Simulation summary

Calculations on Ta6PdBi [Cmcm] with DFT (PBEsol) yield a G-modulus of 40 GPa and a Young's modulus of 110 GPa. With r2SCAN meta-GGA, we obtain for Ni2FeSb [P4/nmm] (remark: the magnetic order is undecided) a total magnetic moment per atom of 0.88 μB per atom. With SevenNet-l3i5 (machine-learned potential), we obtain for TiPt2Ni [P4/mmm] a min. optical phonon freq. at Γ (imag. as negative) of 55.58 1/cm. With r2SCAN meta-GGA, we obtain for cubic perovskite neodymium aluminate [Pm-3m] an average net Bader charge per Nd atom of 2.22 e, an average net Bader charge per Al atom of 2.60 e and an average net Bader charge per O atom of -1.61 e. Calculations on cotunnite hafnium oxide (T/K = 600) with r2SCAN meta-GGA yield a lattice thermal conductivity (k_L) of 4.0 W/m·K, an isotopically pure κ_ph of 4.0 W/m·K, a polycrystalline lattice thermal conductivity (100 nm grain size) of 3.6 W/m·K, a lattice contribution to the thermal diffusivity of 1.0 mm²/s, a heat capacity at constant volume (C_v) of 3.85 MJ/(m³ K) and a heat-capacity-weighted phonon–phonon linewidth in per cent of frequency of 4.7. Calculations on Li2SnTe3 [Cc] with SevenNet-0 (machine-learned potential) yield a mean atomic volume of 32.7 Å^3/atom. Calculations on the (001) face of LiMn2FeO6 [C2/m] with r2SCAN+U yield a surface formation energy of 0.32 J/m². Calculations on LaAg2Zn2 [I4/mmm] with r2SCAN meta-GGA yield an EFG tensor eigenvalue V_zz for La of 4.83 ×10²¹ V/m², an EFG asymmetry parameter η at the La site of 0.00, an absolute value of the nuclear quadrupole coupling constant of lanthanum of 24.0 MHz, a frequency of the uppermost La NQR line of 5.15 MHz, an EFG tensor eigenvalue V_zz for Ag of -2.25 ×10²¹ V/m² and an EFG asymmetry parameter η at the Ag site of 0.00. Calculations on PbCdSe2 [R-3m] (+2% [0001] uniaxial strain, lateral dimensions fixed) with r2SCAN meta-GGA yield an average nearest-neighbor distance ⟨d_NN⟩ of 2.939 angstrom, a shortest Pb nearest-neighbour distance of 3.091 angstrom and a maximum distance from Pb to its first-shell neighbors of 3.091 angstrom. Calculations on FrKF4 [C2/c] with r2SCAN meta-GGA yield a d_NN(F–F) of 1.97 angstrom, a distance between the nearest potassium and fluorine atoms of 2.68 angstrom and a distance between the nearest francium and fluorine atoms of 3.01 angstrom. With r2SCAN+rVV10, we obtain for amorphous Zn49Si30In21 oxide (remark: a learned potential made the glass) a volumetric mass density of 4.85 g/cm^3. With DFT-LDA, we obtain for SnHfO3 [R3m] a min. optical phonon freq. at Γ (imag. as negative) of 125.1 1/cm, an average ε_∞ of 5.849, a directionally averaged long-wavelength refractive index of 2.418 and an optical anisotropy Δn (n_e − n_o) of -0.083.